{"formula": "trigonal lithium niobate", "case": "1s core orbital of lithium, reference: lithium, in space group 229", "xc": "r2SCAN meta-GGA", "VBM-referenced binding energy (BE) [eV]": 52.36, "core-level shift [eV]": -2.34, "initial-state BE shift [eV]": -4.58, "relaxation contribution to the binding energy shift [eV]": 2.24}
{"formula": "sphalerite (zinc sulfide)", "case": "2p3/2 core orbital of zinc", "xc": "HSE06 hybrid DFT", "VBM-referenced binding energy (BE) [eV]": 1017.89}
{"formula": "Cr2O3", "sg": "R-3c", "case": "O 1s core level, reference: IrO2, in space group 136", "xc": "r2SCAN meta-GGA", "VBM-referenced binding energy (BE) [eV]": 529.30, "core-level shift [eV]": -0.70, "initial-state BE shift [eV]": -1.84, "relaxation contribution to the binding energy shift [eV]": 1.14}
{"formula": "Pb2O3", "sg": "P21/c", "case": "Pb 4f7/2 core level", "xc": "HSE06 hybrid DFT", "VBM-referenced binding energy (BE) [eV]": 134.72}